DFT results

Task: estimate the r2SCAN result for LuSc2N3 (lutetium scandium nitride) (space group P-3m1, no. 164).
Answer: density of states effective mass for electrons 0.65 m0, effective DOS Nc (T = 300 K) 1.3e+19 cm^-3, energy separation between the two lowest conduction bands 3.13 eV, effective mass of a hole (m*h) 0.47 m0, density of states effective mass of holes 0.71 m0 and Nv at 300 K 1.5e+19 cm^-3

Q: What does PBEsol give for Zn2Si (zinc silicide) (space group Fm-3m, no. 225)?
A: The E_f is 0.11 eV per atom.